Computed values

Formula & Symmetry & Functional & Result \\
\hline
Cl₆LiRb₂V & C2/m & r2SCAN+U & Rb RMS displacement per axis at 0 K 0.061 angstrom; Li RMS displacement per axis at 0 K 0.106 angstrom; V RMS displacement per axis at 0 K 0.047 angstrom; Cl RMS displacement per axis at 0 K 0.066 angstrom \\
BaMgO₇Te₂ & Ama2 & r2SCAN meta-GGA & Ba RMS displacement per axis at 0 K 0.038 angstrom; Mg RMS displacement per axis at 0 K 0.050 angstrom; Te RMS displacement per axis at 0 K 0.031 angstrom; O RMS displacement per axis at 0 K 0.058 angstrom \\